{"compound": "orthorhombic gadolinium orthoaluminate", "method": "DFT (r2SCAN)", "rms displacement at 298 K (O, a) [Å]": 0.070, "rms displacement at 298 K (O, b) [Å]": 0.068, "rms displacement at 298 K (O, c) [Å]": 0.067}
{"compound": "tetragonal KNaNbO5Sm", "space_group": "P4/nmm", "method": "DFT (r2SCAN)", "rms displacement at 298 K (Nb, c) [Å]": 0.067, "rms displacement at 298 K (Nb, perpendicular to c) [Å]": 0.070, "rms displacement at 298 K (O, c) [Å]": 0.113, "rms displacement at 298 K (O, perpendicular to c) [Å]": 0.091}
{"compound": "monoclinic InIrO4", "space_group": "P2_1/c", "method": "DFT (r2SCAN)", "rms displacement at 298 K (O, a) [Å]": 0.076, "rms displacement at 298 K (O, b) [Å]": 0.079, "rms displacement at 298 K (O, c) [Å]": 0.073}
{"compound": "Rb2MoO4", "space_group": "C2/m", "method": "DFT (r2SCAN)", "rms displacement at 298 K (O, a) [Å]": 0.160, "rms displacement at 298 K (O, b) [Å]": 0.182, "rms displacement at 298 K (O, c) [Å]": 0.159}
{"compound": "tetragonal Au2Lu", "space_group": "I4/mmm", "method": "DFT (r2SCAN)", "rms displacement at 298 K (Lu, c) [Å]": 0.075, "rms displacement at 298 K (Lu, perpendicular to c) [Å]": 0.076, "rms displacement at 298 K (Au, c) [Å]": 0.078, "rms displacement at 298 K (Au, perpendicular to c) [Å]": 0.096}
{"compound": "hexagonal Mg3BN3 (magnesium boronitride)", "space_group": "P6_3/m", "method": "DFT (r2SCAN)", "rms displacement at 298 K (Mg, c) [Å]": 0.078, "rms displacement at 298 K (Mg, perpendicular to c) [Å]": 0.066, "rms displacement at 298 K (B, c) [Å]": 0.064, "rms displacement at 298 K (B, perpendicular to c) [Å]": 0.061, "rms displacement at 298 K (N, c) [Å]": 0.072, "rms displacement at 298 K (N, perpendicular to c) [Å]": 0.061}
{"compound": "orthorhombic CaInPt", "space_group": "Pnma", "method": "DFT (r2SCAN)", "rms displacement at 298 K (Ca, a) [Å]": 0.100, "rms displacement at 298 K (Ca, b) [Å]": 0.105, "rms displacement at 298 K (Ca, c) [Å]": 0.101, "rms displacement at 298 K (Pt, a) [Å]": 0.096, "rms displacement at 298 K (Pt, b) [Å]": 0.096, "rms displacement at 298 K (Pt, c) [Å]": 0.093}
{"compound": "tetragonal CeFe2Si2", "space_group": "I4/mmm", "method": "DFT (r2SCAN)", "rms displacement at 298 K (Ce, c) [Å]": 0.071, "rms displacement at 298 K (Ce, perpendicular to c) [Å]": 0.064, "rms displacement at 298 K (Fe, c) [Å]": 0.067, "rms displacement at 298 K (Fe, perpendicular to c) [Å]": 0.082, "rms displacement at 298 K (Si, c) [Å]": 0.076, "rms displacement at 298 K (Si, perpendicular to c) [Å]": 0.074}
{"compound": "SrMgP3O2N5", "space_group": "P21/c", "method": "DFT (r2SCAN)", "rms displacement at 298 K (Sr, a) [Å]": 0.093, "rms displacement at 298 K (Sr, b) [Å]": 0.084, "rms displacement at 298 K (Sr, c) [Å]": 0.095, "rms displacement at 298 K (Mg, a) [Å]": 0.077, "rms displacement at 298 K (Mg, b) [Å]": 0.067, "rms displacement at 298 K (Mg, c) [Å]": 0.083}
{"compound": "tetragonal As4BeSi2Zn", "space_group": "I-4", "method": "DFT (r2SCAN)", "rms displacement at 298 K (Be, c) [Å]": 0.096, "rms displacement at 298 K (Be, perpendicular to c) [Å]": 0.096, "rms displacement at 298 K (Zn, c) [Å]": 0.095, "rms displacement at 298 K (Zn, perpendicular to c) [Å]": 0.094, "rms displacement at 298 K (Si, c) [Å]": 0.078, "rms displacement at 298 K (Si, perpendicular to c) [Å]": 0.080}
{"compound": "Ir4Si5", "space_group": "P21/m", "method": "DFT (r2SCAN)", "rms displacement at 298 K (Ir, a) [Å]": 0.056, "rms displacement at 298 K (Ir, b) [Å]": 0.066, "rms displacement at 298 K (Ir, c) [Å]": 0.054, "rms displacement at 298 K (Si, a) [Å]": 0.066, "rms displacement at 298 K (Si, b) [Å]": 0.064, "rms displacement at 298 K (Si, c) [Å]": 0.063}
{"compound": "monoclinic Ba6S5Se", "space_group": "C2/m", "method": "r²SCAN+rVV10", "rms displacement at 298 K (Ba, a) [Å]": 0.101, "rms displacement at 298 K (Ba, b) [Å]": 0.101, "rms displacement at 298 K (Ba, c) [Å]": 0.101, "rms displacement at 298 K (Se, a) [Å]": 0.104, "rms displacement at 298 K (Se, b) [Å]": 0.104, "rms displacement at 298 K (Se, c) [Å]": 0.104}
{"compound": "monoclinic Li2BeH4 (lithium tetrahydridoberyllate)", "space_group": "P2_1/c", "method": "DFT (r2SCAN)", "rms displacement at 298 K (Li, a) [Å]": 0.179, "rms displacement at 298 K (Li, b) [Å]": 0.164, "rms displacement at 298 K (Li, c) [Å]": 0.167, "rms displacement at 298 K (Be, a) [Å]": 0.119, "rms displacement at 298 K (Be, b) [Å]": 0.115, "rms displacement at 298 K (Be, c) [Å]": 0.120}
{"compound": "orthorhombic Ag2HgS4Si", "space_group": "Pmn2_1", "method": "DFT (r2SCAN)", "rms displacement at 298 K (Si, a) [Å]": 0.105, "rms displacement at 298 K (Si, b) [Å]": 0.110, "rms displacement at 298 K (Si, c) [Å]": 0.108, "rms displacement at 298 K (S, a) [Å]": 0.137, "rms displacement at 298 K (S, b) [Å]": 0.133, "rms displacement at 298 K (S, c) [Å]": 0.130}
{"compound": "tetragonal TlGaSe2 (thallium gallium selenide)", "space_group": "I4/mcm", "method": "r²SCAN+rVV10", "rms displacement at 298 K (Tl, c) [Å]": 0.166, "rms displacement at 298 K (Tl, perpendicular to c) [Å]": 0.233, "rms displacement at 298 K (Ga, c) [Å]": 0.095, "rms displacement at 298 K (Ga, perpendicular to c) [Å]": 0.132, "rms displacement at 298 K (Se, c) [Å]": 0.110, "rms displacement at 298 K (Se, perpendicular to c) [Å]": 0.122}
{"compound": "BaIr2B2", "space_group": "I4/mmm", "method": "DFT (r2SCAN)", "rms displacement at 298 K (Ba, c) [Å]": 0.082, "rms displacement at 298 K (Ba, perpendicular to c) [Å]": 0.096, "rms displacement at 298 K (Ir, c) [Å]": 0.077, "rms displacement at 298 K (Ir, perpendicular to c) [Å]": 0.051, "rms displacement at 298 K (B, c) [Å]": 0.099, "rms displacement at 298 K (B, perpendicular to c) [Å]": 0.069}
{"compound": "orthorhombic Cd4OS3", "space_group": "Pmn2_1", "method": "DFT (r2SCAN)", "rms displacement at 298 K (Cd, a) [Å]": 0.128, "rms displacement at 298 K (Cd, b) [Å]": 0.129, "rms displacement at 298 K (Cd, c) [Å]": 0.136, "rms displacement at 298 K (O, a) [Å]": 0.109, "rms displacement at 298 K (O, b) [Å]": 0.111, "rms displacement at 298 K (O, c) [Å]": 0.116}
{"compound": "orthorhombic PdY3", "space_group": "Pnma", "method": "DFT (r2SCAN)", "rms displacement at 298 K (Y, a) [Å]": 0.102, "rms displacement at 298 K (Y, b) [Å]": 0.109, "rms displacement at 298 K (Y, c) [Å]": 0.107, "rms displacement at 298 K (Pd, a) [Å]": 0.096, "rms displacement at 298 K (Pd, b) [Å]": 0.134, "rms displacement at 298 K (Pd, c) [Å]": 0.121}
{"compound": "orthorhombic NiSnY", "space_group": "Pnma", "method": "DFT (r2SCAN)", "rms displacement at 298 K (Sn, a) [Å]": 0.087, "rms displacement at 298 K (Sn, b) [Å]": 0.074, "rms displacement at 298 K (Sn, c) [Å]": 0.079}
{"compound": "trigonal BaBi4Mg5", "space_group": "P-3m1", "method": "r²SCAN+rVV10", "rms displacement at 298 K (Ba, c) [Å]": 0.113, "rms displacement at 298 K (Ba, perpendicular to c) [Å]": 0.114, "rms displacement at 298 K (Mg, c) [Å]": 0.135, "rms displacement at 298 K (Mg, perpendicular to c) [Å]": 0.138, "rms displacement at 298 K (Bi, c) [Å]": 0.109, "rms displacement at 298 K (Bi, perpendicular to c) [Å]": 0.119}
{"compound": "trigonal LaO6RhTe", "space_group": "P-31c", "method": "DFT (r2SCAN)", "rms displacement at 298 K (O, c) [Å]": 0.091, "rms displacement at 298 K (O, perpendicular to c) [Å]": 0.084}
{"compound": "rhombohedral Cr3Mg2S8V", "space_group": "R-3m", "method": "DFT (r2SCAN)", "rms displacement at 298 K (S, c) [Å]": 0.087, "rms displacement at 298 K (S, perpendicular to c) [Å]": 0.089}
{"compound": "Mg2TaMoO6", "space_group": "R3", "method": "r²SCAN+U", "rms displacement at 298 K (O, c) [Å]": 0.076, "rms displacement at 298 K (O, perpendicular to c) [Å]": 0.071}
{"compound": "trigonal AlInO6Ru", "space_group": "P-31c", "method": "DFT (r2SCAN)", "rms displacement at 298 K (In, c) [Å]": 0.063, "rms displacement at 298 K (In, perpendicular to c) [Å]": 0.066, "rms displacement at 298 K (Al, c) [Å]": 0.074, "rms displacement at 298 K (Al, perpendicular to c) [Å]": 0.062, "rms displacement at 298 K (Ru, c) [Å]": 0.062, "rms displacement at 298 K (Ru, perpendicular to c) [Å]": 0.052}
{"compound": "hexagonal MnS8V3", "space_group": "P6_3mc", "method": "DFT (r2SCAN)", "rms displacement at 298 K (Mn, c) [Å]": 0.083, "rms displacement at 298 K (Mn, perpendicular to c) [Å]": 0.085, "rms displacement at 298 K (V, c) [Å]": 0.094, "rms displacement at 298 K (V, perpendicular to c) [Å]": 0.089, "rms displacement at 298 K (S, c) [Å]": 0.092, "rms displacement at 298 K (S, perpendicular to c) [Å]": 0.087}
{"compound": "monoclinic MgTe3Zn2", "space_group": "Cc", "method": "r²SCAN+rVV10", "rms displacement at 298 K (Te, a) [Å]": 0.114, "rms displacement at 298 K (Te, b) [Å]": 0.113, "rms displacement at 298 K (Te, c) [Å]": 0.117}
{"compound": "monoclinic CrO8W2Y", "space_group": "P2/c", "method": "r²SCAN+U", "rms displacement at 298 K (W, a) [Å]": 0.053, "rms displacement at 298 K (W, b) [Å]": 0.057, "rms displacement at 298 K (W, c) [Å]": 0.056, "rms displacement at 298 K (O, a) [Å]": 0.076, "rms displacement at 298 K (O, b) [Å]": 0.079, "rms displacement at 298 K (O, c) [Å]": 0.080}
{"compound": "monoclinic FGdMoO4", "space_group": "P2_1/c", "method": "DFT (r2SCAN)", "rms displacement at 298 K (Gd, a) [Å]": 0.078, "rms displacement at 298 K (Gd, b) [Å]": 0.082, "rms displacement at 298 K (Gd, c) [Å]": 0.071, "rms displacement at 298 K (Mo, a) [Å]": 0.082, "rms displacement at 298 K (Mo, b) [Å]": 0.074, "rms displacement at 298 K (Mo, c) [Å]": 0.079}
{"compound": "monoclinic FeLaO6SnSr", "space_group": "Pc", "method": "r²SCAN+U", "rms displacement at 298 K (Sr, a) [Å]": 0.078, "rms displacement at 298 K (Sr, b) [Å]": 0.082, "rms displacement at 298 K (Sr, c) [Å]": 0.079, "rms displacement at 298 K (La, a) [Å]": 0.073, "rms displacement at 298 K (La, b) [Å]": 0.077, "rms displacement at 298 K (La, c) [Å]": 0.074}
{"compound": "Zn(AsF6)F", "space_group": "Imma", "method": "DFT (r2SCAN)", "rms displacement at 298 K (F, a) [Å]": 0.155, "rms displacement at 298 K (F, b) [Å]": 0.167, "rms displacement at 298 K (F, c) [Å]": 0.177}
{"compound": "orthorhombic AlCV3", "space_group": "Cmcm", "method": "DFT (r2SCAN)", "rms displacement at 298 K (C, a) [Å]": 0.060, "rms displacement at 298 K (C, b) [Å]": 0.067, "rms displacement at 298 K (C, c) [Å]": 0.068}
{"compound": "tetragonal Ca2KRbSb2", "space_group": "P4mm", "method": "r²SCAN+rVV10", "rms displacement at 298 K (Sb, c) [Å]": 0.131, "rms displacement at 298 K (Sb, perpendicular to c) [Å]": 0.123}